crystal & space group & method & hydrostatic bulk modulus [GPa] \\
\hline
orthorhombic Nb$_4$MoRu$_3$ & Pmmm, orthorhombic & r2SCAN & 242 \\
orthorhombic Sc$_6$NiRh$_2$ & Fmmm, orthorhombic & r2SCAN & 81.6 \\
cubic Ba$_2$BiZnO$_6$ & Fm$\bar{3}$m, cubic & r2SCAN & 110 \\
La4RuAu & C2/c & r2SCAN & 39.1 \\
monoclinic SVPO & C2/m, monoclinic & r2SCAN & 69.3 \\
tetragonal Sr$_2$Rh$_4$GeSb$_3$ & P$\bar{4}$m2, tetragonal & r2SCAN & 97.3 \\
Sr2RhPt3Ge4 & P-4m2 & r2SCAN & 107 \\
Sc7C2Cl10 & C2/m & r2SCAN & 33.8 \\